Crystal	Space group	Method	Remark	Result
Fr2KScBr2Cl4	I4/mmm	PET-MAD-S 1.6 (machine-learned potential)	-	Hill shear modulus 5.76 GPa; aggregate Young's modulus Y (VRH) 15.58 GPa; C11 29.47 GPa; C12 18.26 GPa; C13 5.52 GPa; C33 41.04 GPa
CoF<sub>6</sub>Sn	R-3, #148	DFT (r2SCAN)	-	Hill shear modulus 27.22 GPa; aggregate Young's modulus Y (VRH) 62.27 GPa; C11 54.94 GPa; C12 -4.64 GPa; C13 28.82 GPa; C33 84.84 GPa
AlCoSb	F-43m, #216	SevenNet-l3i5 (machine-learned potential)	-	Hill shear modulus 35.05 GPa; aggregate Young's modulus Y (VRH) 95.79 GPa; C11 160.1 GPa; C12 99.44 GPa; C44 38.58 GPa; Poisson's ratio (Voigt–Reuss–Hill average) 0.367
elpasolite Cs2NaScCl6	-	PBEsol+U+D3(BJ)	-	Hill shear modulus 15.42 GPa; aggregate Young's modulus Y (VRH) 38.79 GPa; C11 55.18 GPa; C12 12.43 GPa; C44 12.36 GPa
GaHgIr<sub>2</sub>	Fm-3m, #225	DFT-PBEsol	doubtful	Hill shear modulus 23.25 GPa; aggregate Young's modulus Y (VRH) 67.44 GPa; Poisson's ratio (Voigt–Reuss–Hill average) 0.450; longitudinal wave speed c<sub>L</sub> in a polycrystal 3.813 km/s; shear sound speed (polycrystalline) 1.147 km/s; θ<sub>D</sub> from elastic constants 156.5 K
As<sub>2</sub>Hf	P4/nmm, #129	SevenNet-l3i5 (machine-learned potential)	-	Hill shear modulus 36.83 GPa; aggregate Young's modulus Y (VRH) 99.15 GPa; C11 163.9 GPa; C12 81.39 GPa; C13 70.73 GPa; C33 192.2 GPa
Mn2CdGa	P4/mmm	SevenNet-l3i5 (machine-learned potential)	-	Hill shear modulus 32.43 GPa; aggregate Young's modulus Y (VRH) 85.74 GPa; C11 122.6 GPa; C12 48.33 GPa; C13 69.71 GPa; C33 101.8 GPa
F<sub>4</sub>Si	I-43m, #217	vdW-DF-cx	-	Hill shear modulus 3.74 GPa; aggregate Young's modulus Y (VRH) 9.65 GPa; C11 9.20 GPa; C12 6.91 GPa; C44 7.78 GPa